Calculated properties

compound  space group  theory  unit cell volume [Å³]  number of atoms in the cell  volume per atom [Å³]
bismuth diselenide  #12  r2SCAN+D4  675.8  24  28.16